DFT (PBEsol) run on Sc2CuAl3 (space group R-3m) finished: magnetic moment per formula unit = 0.00 μB
HSE06 hybrid DFT run on MnTe5 (space group P2/m) finished: magnetic moment per formula unit = 0.00 μB
r2SCAN meta-GGA run on SrCa2Sb2 (space group P-3m1) finished: magnetic moment per formula unit = 0.00 μB
r2SCAN+rVV10 run on Cu2ReBr6 (space group P-3) finished: magnetic moment per formula unit = 0.00 μB
r2SCAN meta-GGA run on Zn2AlO2N (space group Cc) finished: magnetic moment per formula unit = 0.00 μB
r2SCANh run on CaSn2Ru(SO4)6 (space group R3) finished: magnetic moment per formula unit = 0.00 μB
r2SCAN+U run on MnF4 (space group P4332) finished: magnetic moment per formula unit = 3.0 μB
HSE06 hybrid DFT run on Sr4CaAu2O8 (space group I4/mmm) finished: magnetic moment per formula unit = 0.00 μB